- tetragonal La₆FeCoSn₂ (I4mm), uniaxially strained by -3% along [100]: optB88-vdW DOS near E_F (about ±0.2 eV) 0.663 states/eV per atom
- monoclinic SiI₂Br (C2/m), (331̄) slab: r²SCAN+rVV10 surface energy σ 0.1 J/m²
- trigonal ordered LaNi₂In₀.₅Al₀.₅ (P3̄m1): r2SCAN intraband plasma frequency 4.33 eV, RMS Fermi velocity 4.43 ×10⁵ m/s, ρ_0 × λ 12.4 ×10⁻¹⁶ Ω m², lowest plasma frequency ω_p 3.30 eV, largest principal value of ω_p 4.76 eV, ρ_0λ along the best axis 10.7 ×10⁻¹⁶ Ω m²
- cubic K₃SbSe₃ (P2₁3), (110) slab, K-terminated, with Se and 2 Se beneath: r²SCAN+rVV10 surface energy σ 0.4 J/m²
- BaZn (Pm-3m), (110) surface: RPBE (remark: relaxed again to a volume 8% larger than its try's) RPBE ΔE_ads(*N) -0.21 eV
- tetragonal Pd₂CuSn (P4/mmm), neutral copper vacancy defect, periodic cell with 32 atoms: r2SCAN DOS near E_F (about ±0.4 eV) 0.358 states/eV per atom
- YSnF7 (P21/c), interstitial F: r²SCAN with HSE06 band edges no-phonon line energy for electron trapping by the defect in charge state 0 5.49 eV, average phonon energy ⟨ħω⟩ for electron trapping at a defect of charge 0 42 meV, luminescence band maximum for radiative capture of an electron by the defect with charge 0 3.36 eV
- CsK2Al3F12 (R-3m): r2SCAN V/N 15 Å³/atom
- triclinic C₁₀H₁₆Li₄N₂O₁₀ (P1̄), electron transport: r²SCAN + SOC (remark: The electrons are so heavy that they may hop rather than move in bands, which the calculation assumes) Seebeck coefficient at 600 K and a carrier concentration of 1e+18 cm⁻³ -771 μV/K, Seebeck coefficient at 600 K and a carrier concentration of 1e+19 cm⁻³ -572 μV/K, Seebeck coefficient at 600 K and a carrier concentration of 1e+20 cm⁻³ -373 μV/K, Seebeck coefficient at 600 K and a carrier concentration of 1e+21 cm⁻³ -165 μV/K
- tetragonal YGaSi (I4₁md): r2SCAN electronic DOS at the Fermi energy 0.15 per eV per atom
- AgAu5Ga2Bi2 (P3m1): PET-OMat-S (machine-learned potential) lowest zone-centre optic mode frequency (negative when imaginary) 10.23 cm⁻¹
- rhombohedral Co₂Te₃ (R3̄c): r2SCAN absolute local spin moment on Co including SOC 1.15 μ_B, net μ_spin (SOC) 1.95 μB per formula unit
- monoclinic Ag₂Ni₂TeO₆ (C2/m): r²SCAN+U calculated energy band gap 0.9 eV
- rhombohedral CaCu (R3̄m): r²SCAN+rVV10 main component V_zz of the EFG tensor at Ca -0.17 ×10²¹ V/m², quadrupole asymmetry parameter for calcium 0.00, magnitude of C_Q(Ca) 0.167 MHz, highest-frequency Ca NQR line 0.036 MHz, main component V_zz of the EFG tensor at Cu 4.25 ×10²¹ V/m², quadrupole asymmetry parameter for copper 0.00
- trigonal CsSrSbBr₆ (P312): r²SCAN+rVV10 shifted to the HSE06 gap absorption threshold for vertical transitions at α = 1 μm⁻¹ 3.78 eV, calculated absorption onset relative to the band gap 0.01 eV, absorption threshold for vertical transitions at α = 10 μm⁻¹ 3.91 eV, linear absorption coefficient (direct transitions, 589 nm) 0.00 per μm, theoretical maximum power conversion efficiency of a 0.5 μm thick solar cell from direct absorption 0.3 %
- Ca3In2Si4 (C2/m): r2SCAN ε″ (interband, 3 eV) 23, ε″ (interband, 5 eV) 6.7
- Y3AsSe2 (Immm): r2SCAN unscreened free-carrier plasma energy ħω_p 5.10 eV, minimum unscreened plasma energy over polarizations 4.54 eV, lowest plasmon energy 2.00 eV, above-plasmon transparency window width 0.21 eV, plasmonic figure of merit −ε′/ε″ at 633 nm 0.24, solar absorptance of an opaque sample 46 %
- baddeleyite-type hafnium(IV) oxide, oxygen-site sulfur paired with hafnium-site silicon: PBE0 (remark: some electrons of S_O–Si_Hf(-2) may be the host's own; some electrons of Si_Hf(-2) may be the host's own; a level of S_O–Si_Hf may be missing) association energy (S_O⁰ + Si_Hf⁻² ⇌ (S_O–Si_Hf)⁻², > 0 is attractive) 1.05 eV
- orthorhombic Li₃BrCl₂ (Imm2): PBEsol static relative permittivity 5
- rhombohedral InAl₂N₃ (R3), neutral nitrogen vacancy defect (site 4 of 4), vs. pure elements, 24 atoms/cell: LDA (remark: doubtful: it includes the strain energy of another functional's geometry) energy of formation 6.1 eV
- Fm-3m PbS(100) on Amm2 La4O4Se3(100): r²SCAN+rVV10 with HSE06 band edges VBO (PbS − La₄O₄Se₃) 1.15 eV
- orthorhombic AgAsSe (Pnma), (100) slab: r²SCAN+rVV10 work function φ 4.7 eV
- double perovskite La₂MgGeO₆: HSE06 total magnetic moment per atom 0.0 Bohr magnetons per atom
- orthorhombic Sc₂AuN (Cmcm): r2SCAN electron occupation of the 3d subshell per scandium atom 1.7, occupied Sc 3d band center relative to the Fermi level -2.73 eV, electron occupation of the 5d subshell per gold atom 9.6, occupied Au 5d band center relative to the Fermi level -4.91 eV, electron occupation of the 2p subshell per nitrogen atom 4.2, occupied N 2p band center relative to the Fermi level -4.05 eV
- monoclinic NiPt₂Te₄ (C2/m): r2SCAN main component V_zz of the EFG tensor at Ni -3.90 ×10²¹ V/m², quadrupole asymmetry parameter for nickel 0.63, magnitude of C_Q(Ni) 15.3 MHz, highest-frequency Ni NQR line 8.12 MHz
- monoclinic Ti₈C₃N₄ (C2/m): r2SCAN ε″ (interband, 0.5 eV) 59, ε″ (interband, 0.75 eV) 43, ε″ (interband, 1 eV) 33, ε″ (interband, 1.25 eV) 24, ε″ (interband, 1.5 eV) 22, ε″ (interband, 2 eV) 17
- orthorhombic Sc₂TeSe₂ (Immm), tellurium-site nitrogen, growth conditions most conducive to defect formation: r²SCAN+rVV10 with HSE06 band edges energy of formation for net charge 0 with the electron chemical potential at the VBM 3.01 eV, energy of formation for net charge -1 with the electron chemical potential at the VBM 3.02 eV
- GaAl3N3Sb (P3m1): LDA DOS near E_F (about ±0.2 eV) 0.148 states/eV per atom
- tetragonal Hf₂ZnIn (P4/mmm): r2SCAN V/N 20 Å³/atom
- orthorhombic Mg₂VIr₃ (Cmmm): r2SCAN C11 354 GPa, C12 102 GPa, C13 128 GPa, C22 357 GPa, C23 130 GPa, C33 279 GPa
- tetragonal Pt₁₂ZnGa₃ (P4/mmm): r2SCAN intraband plasma frequency 4.44 eV, RMS Fermi velocity 3.90 ×10⁵ m/s, ρ_0 × λ 10.4 ×10⁻¹⁶ Ω m², lowest plasma frequency ω_p 4.00 eV, largest principal value of ω_p 4.64 eV, ρ_0λ along the best axis 9.57 ×10⁻¹⁶ Ω m²
- orthorhombic HfAt₂O₇ (Cmcm): r2SCAN V/N 16 Å³/atom